Formula & Symmetry & System & Functional & Remark & Result \\
\hline
WMoS4 & Cmm2 & interstitial Mo & HSE06 & - & transition level below conduction band (+2/+1) 1.20 eV; transition level above valence band (+1/0) 1.06 eV; transition level below conduction band (+1/0) 0.47 eV; transition level above valence band (0/-1) 1.49 eV; transition level below conduction band (0/-1) 0.04 eV \\
ZnInGaO$_4$ (indium gallium zinc oxide) & R3m & H replacing O, site 3a: 0 0 0.36 & r2SCAN with HSE06 band edges & further charges may be stable & transition level below conduction band (+1/0) 0.03 eV \\
MgCd$_2$Te$_3$ & Cc & Cd interstitial & r2SCAN+rVV10 with HSE06 band edges & further charges may be stable & transition level below conduction band (+2/+1) 0.60 eV; transition level above valence band (+1/0) 1.72 eV; transition level below conduction band (+1/0) 0.43 eV \\
ZnTiF$_6$ (zinc hexafluorotitanate) & R-3 & O replacing F & r2SCAN with HSE06 band edges & - & transition level below conduction band (+2/+1) 5.68 eV; transition level above valence band (+1/0) 1.81 eV; transition level below conduction band (+1/0) 4.73 eV; transition level above valence band (0/-1) 3.25 eV; transition level below conduction band (0/-1) 3.29 eV \\
MgSn$_2$O$_5$ & Cmcm & Al replacing Sn & r2SCAN with HSE06 band edges & - & transition level below conduction band (+1/0) 2.88 eV; transition level above valence band (0/-1) 1.43 eV; transition level below conduction band (0/-1) 2.17 eV \\
CaV2O6 & C2/m & V on Ca's site & DD-RSH-CAM & further charges may be stable & transition level below conduction band (+3/+2) 5.86 eV; transition level above valence band (+2/+1) 2.56 eV; transition level below conduction band (+2/+1) 3.85 eV \\
BaWO$_4$ (barium tungstate) & P2$_1$/c & K replacing Ba, 4e site (0.5, 0.56, 0.85) & r2SCAN with HSE06 band edges & - & transition level below conduction band (+1/0) 4.25 eV; transition level above valence band (0/-1) 1.15 eV; transition level below conduction band (0/-1) 3.98 eV \\